DFT results

1. Na$_{4}$Cr$_{3}$FeO$_{8}$ (C2): PBE+U unit-cell volume 345.3 Å³, number of formula units Z 2